{"formula": "ICl", "sg": "P21/c", "xc": "vdW-DF-cx", "volume of the conventional unit cell [Å³]": 532.8, "number of formula units Z": 8}
{"formula": "BaAlH3", "sg": "Cmcm", "xc": "r²SCAN", "volume of the conventional unit cell (20 atoms) [Å³]": 341.8}